Computed values

Cu3Al5 [Fmm2], lattice parameters set to Ag3Al5 values by rVV10 → density of states within about 0.2 eV of the Fermi level 0.394 states/eV per atom
SrAuZn3 [I4mm], (100) surface plane, d_slab = 8.5 Å by r2SCAN+SOC → density of states within about 0.2 eV of the Fermi level 0.525 states/eV per atom
TaW4Cr4 [I4/mmm], pressure: 6 GPa by GGA-PBEsol → density of states within about 0.2 eV of the Fermi level 0.551 states/eV per atom
BaRuRhP2 [I-4m2] by HSE06 hybrid DFT → density of states within about 0.2 eV of the Fermi level 0.273 states/eV per atom
ZrTe2 [R-3m] by rVV10 → density of states within about 0.2 eV of the Fermi level 0.304 states/eV per atom, mean Fermi velocity 4.473 10⁵ m/s
Ni7Sn [Fm-3m], pressure: 1.5 GPa by r2SCAN meta-GGA → density of states within about 0.2 eV of the Fermi level 0.976 states/eV per atom, spin polarisation near the Fermi level -65.94 %, largest spin moment on one atom 0.846 μB
YPd2Al [P63/mmc] by HSE06 hybrid DFT → density of states within about 0.2 eV of the Fermi level 0.460 states/eV per atom
NiCu8 [I4/mmm] by DFT-LDA → density of states within about 0.2 eV of the Fermi level 0.341 states/eV per atom
FeCoNi3 [R3m], pressure: 8 GPa by r2SCAN meta-GGA → density of states within about 0.2 eV of the Fermi level 0.852 states/eV per atom, spin polarisation near the Fermi level -69.02 %, largest spin moment on one atom 2.787 μB
ordered Hf1.5Ti0.5Pd [P4mm] by r2SCAN meta-GGA → density of states within about 0.2 eV of the Fermi level 0.637 states/eV per atom
NbVCo2Sb2 [P-4m2] by rSCAN → density of states within about 0.2 eV of the Fermi level 0.600 states/eV per atom, spin polarisation near the Fermi level 96.87 %, largest spin moment on one atom 2.096 μB
ordered MoSn1.5Ge0.5 [Fmm2] by GGA-PBEsol → density of states within about 0.2 eV of the Fermi level 0.445 states/eV per atom, shear modulus (Hill average) 85.21 GPa, Young's modulus (Hill average) 211.5 GPa, Poisson's ratio (Hill average) 0.241, longitudinal speed of sound in a polycrystal 5.305 km/s, transverse speed of sound in a polycrystal 3.098 km/s
FeH3 [Pm-3m] by GGA-PBEsol → density of states within about 0.2 eV of the Fermi level 0.445 states/eV per atom, mean Fermi velocity 3.642 10⁵ m/s, spin polarisation near the Fermi level -62.90 %, shear modulus (Hill average) 147.4 GPa, Young's modulus (Hill average) 364.2 GPa, elastic constant C11 479.7 GPa
ordered CdS0.25Se0.5Te0.25 [P4/mmm] by WC → density of states within about 0.2 eV of the Fermi level 0.241 states/eV per atom
TiNi2Ga [P4/mmm], (001) in-plane biaxial strain of +1.6% by DFT-LDA → density of states within about 0.2 eV of the Fermi level 0.856 states/eV per atom, mean Fermi velocity 2.318 10⁵ m/s
GeSbTe3 [R3m], uniaxial strain ∥ [1-100]: -0.8% by HSE06 hybrid DFT → density of states within about 0.2 eV of the Fermi level 0.474 states/eV per atom
CuSiF6 [R-3] by r2SCAN meta-GGA → density of states within about 0.2 eV of the Fermi level 0.669 states/eV per atom, spin polarisation near the Fermi level -100 %, largest spin moment on one atom 0.821 μB
TiTaFeNi [F-43m] by r2SCAN meta-GGA (remark: doubtful) → density of states within about 0.2 eV of the Fermi level 0.875 states/eV per atom, mean Fermi velocity 3.221 10⁵ m/s, spin polarisation near the Fermi level -5.36 %, shear modulus (Hill average) 59.95 GPa, Young's modulus (Hill average) 161.7 GPa, elastic constant C11 236.0 GPa
ordered AlP0.5As0.5 [R-3m], (11-20) surface plane, d_slab = 9.0 Å by SCAN+rVV10 → density of states within about 0.2 eV of the Fermi level 0.122 states/eV per atom
Ga5N2P2Sb [I-4m2] by GGA-PBEsol (remark: doubtful) → density of states within about 0.2 eV of the Fermi level 0.117 states/eV per atom
TiSiP [P4/nmm], uniaxial strain ∥ [110]: +1.5% by OFR2 → density of states within about 0.2 eV of the Fermi level 0.363 states/eV per atom
Ba2IrScO6 [Fm-3m] by r2SCAN meta-GGA → density of states within about 0.2 eV of the Fermi level 0.284 states/eV per atom, spin polarisation near the Fermi level -99.59 %, shear modulus (Hill average) 91.90 GPa, Young's modulus (Hill average) 232.2 GPa, elastic constant C11 299.9 GPa, elastic constant C12 95.46 GPa
Y3N2 [R-3m], (11-20) surface, 5.2 Å film by r2SCAN+SOC → density of states within about 0.2 eV of the Fermi level 0.765 states/eV per atom
YAlC [Cmcm] by rMS-RPBEl → density of states within about 0.2 eV of the Fermi level 0.130 states/eV per atom